DFT results

r2SCAN meta-GGA run on MgHfIr2 (Fm-3m) finished: interband ε2 (3 eV) = 11, interband ε2 (5 eV) = 14
r2SCAN meta-GGA run on V6InGe (Pm-3) finished: interband ε2 (0.5 eV) = 63, interband ε2 (0.75 eV) = 50, interband ε2 (1 eV) = 39, interband ε2 (1.25 eV) = 36, interband ε2 (1.5 eV) = 27, interband ε2 (2 eV) = 27
r2SCAN meta-GGA run on Ce2Pd2Cd (P4/mbm), (201) facet, terminated by a half-occupied layer of Cd, with Ce beneath finished: tensile surface stress averaged over directions = 0.7 N/m
r²SCAN with HSE06 band edges run on KNaNdTaO5 (P4/nmm), potassium monovacancy (V_K) (remark: further charges may be stable) finished: emission width at 300 K (electron capture at charge 0) = 0.81 eV
r²SCAN+rVV10 run on tetragonal CsN3 (I4/mcm), (102) facet finished: surface energy = 0.25 J/m2
GGA-PBEsol run on Au3Ga2Al, thin film exposing the (001) face, ~10 Å thick ({001} of the parent tetragonal lattice), outermost Au replaced by Ag finished: density of states within about 0.2 eV of the Fermi level = 0.232 states/eV per atom
r²SCAN + SOC run on ordered RbAgSe0.5S0.5 (Amm2) finished: r2SCAN gap with the coupling = 2.05 eV
r²SCAN + SOC run on Rb2NaHgF6 (I4/mmm) finished: orbital moments (spins along c, Hg) = 0.236 μB, orbital moments (spins along a, Hg) = 0.079 μB
HSEsol run on SrCd15Zn16Se32 (I-4m2) finished: calculated band gap = 1.79 eV
r2SCAN meta-GGA run on Y6Ir5Au (Immm) finished: states at the Fermi level per eV per atom of its element (Y 4d) = 0.30, states at the Fermi level per eV per atom of its element (Ir 5d) = 0.37, states at the Fermi level per eV per atom of its element (Au 5d) = 0.098
r²SCAN+rVV10 run on C10H10O2 (P-1) finished: electrons per atom (filled shells, C 2p) = 2.8, band centre from the valence band top (filled shells, C 2p) = -4.86 eV, electrons per atom (filled shells, H 1s) = 0.6, band centre from the valence band top (filled shells, H 1s) = -5.64 eV, electrons per atom (filled shells, O 2p) = 4.7, band centre from the valence band top (filled shells, O 2p) = -4.12 eV
r2SCAN meta-GGA run on ScV in contact with amorphous Al2O3 (remark: a learned potential made the glass; this method failed a lab check: effective work function on HfO₂) finished: effective work function = 3.38 eV
r²SCAN+rVV10 run on BiSbTe3 (R3m), at 300 K finished: median free path (heat carriers) = 21 nm, median speed (heat carriers) = 1.3 km/s, median lifetime (heat carriers) = 17 ps
r²SCAN+rVV10 run on MnO(100) [Fm-3m]/CaS(100) [Fm-3m] finished: work of separation = 0.79 J/m², shortest distance across = 2.47 Å, interface dipole = -0.06 eV
r2SCAN meta-GGA run on Ca2Ag6Ga (R-3m) finished: elastic constant (C11) = 97.9 GPa, elastic constant (C12) = 52.2 GPa, elastic constant (C13) = 56.9 GPa, elastic constant (C33) = 103 GPa, elastic constant (C44) = 20.5 GPa, elastic constant (C14) = 5.7 GPa
r2SCAN meta-GGA run on hexagonal CdTe (P6_3mc), (10-10) facet finished: surface energy = 0.23 J/m2
r²SCAN + SOC run on ordered MgTe0.2Se0.8 (I-4m2), conduction electrons finished: Seebeck coefficient at 600 K (doping 1e+18 per cm³) = -396 μV/K, Seebeck coefficient at 600 K (doping 1e+19 per cm³) = -206 μV/K, Seebeck coefficient at 600 K (doping 1e+20 per cm³) = -66 μV/K
r2SCAN meta-GGA run on Th3PuN6 (P-1) finished: energy above hull = 11 meV/atom, cohesive energy = 6.59 eV/atom, density = 9.96 g/cm³, formation energy with spin-orbit coupling = -1.656 eV/atom
r²SCAN+rVV10 run on Ga7As3O18 (P2/m) finished: density = 5.92 g/cm³, energy above competing phases = 54 meV/atom, cohesive energy = 4.73 eV/atom
r2SCAN meta-GGA run on CaMg2Ni (Cmcm) finished: absorption of a small sphere in water (400 to 700 nm) = 19 μm²/μm³, absorption of a small sphere in water (700 to 1350 nm) = 5.3 μm²/μm³
r2SCAN meta-GGA run on Li3CuO3 (P4_2/mnm) finished: shear modulus = 37.5 GPa, Young's modulus = 98.3 GPa, Poisson ratio = 0.31, density = 3.29 g/cm³, hydrostatic bulk modulus = 86.1 GPa, universal anisotropy index = 0.54 [lab value: density = 3.17 g/cm³ (Li3AuO3 type, powder)]
r2SCAN meta-GGA run on ordered Cd0.75Hg0.25S0.25Te0.75 (P3m1), [11-20] axis strained uniaxially by -1% finished: lowest optical phonon at the zone centre (negative if imaginary) = 18.70 cm⁻¹
r2SCAN meta-GGA run on DyRu2P2 (I4/mmm) finished: reflectance (450 nm) = 40 %, reflectance (550 nm) = 45 %, reflectance (633 nm) = 47 %, reflectance (650 nm) = 47 %
r2SCAN meta-GGA run on Pd2AuGaO5 (P2_1/m) finished: formation energy = -0.86 eV/atom
r²SCAN+U+rVV10 run on SrPbMn2Cl8 (I-4m2) finished: volume = 29.6 Å³/atom
r2SCAN meta-GGA run on BaIr2GaP (I4mm), (103) facet, Ir-terminated, with P beneath and, on the other side, Ir-terminated, with Ga beneath finished: mean surface energy = 1.14 J/m², mean tensile surface stress averaged over directions = -0.4 N/m
r²SCAN + SOC run on Cs2VBr5Cl (Fmm2) finished: orbital moments (spins along [1 0 −0.06], V) = -0.066 μB, orbital moments (spins along b, V) = -0.062 μB
r2SCAN meta-GGA run on ordered CaZn2In1.5Al0.5 (P-4m2) finished: mean Bader charge (Ca) = 1.40 e, mean Bader charge (Zn) = -0.46 e, mean Bader charge (In) = -0.47 e, mean Bader charge (Al) = 0.45 e
r²SCAN+rVV10 run on F-43m BP(100) on Fm-3m BaS(100) finished: work of separation = 1.63 J/m², shortest distance across = 1.86 Å, interface dipole = 2.55 eV
r2SCAN meta-GGA run on Nb3Te2 (I4/mmm) finished: superconducting gap = 0.17 meV, gap spread = 84 %, London penetration depth = 59 nm, coherence length = 450 nm, Sommerfeld coefficient with phonon enhancement = 8.5 mJ/(K² mol of formula units), states of both spins at Fermi level = 0.48 per eV per atom
BEEF-vdW run on Pd2CuSn2 (P-3m1), at the lattice parameters of Pd2AgSn2 finished: lowest optical phonon at the zone centre (negative if imaginary) = 53.15 cm⁻¹
HSE06 hybrid DFT run on EuLa2O4I (P4/mmm) finished: lowest optical phonon at the zone centre (negative if imaginary) = 37.16 cm⁻¹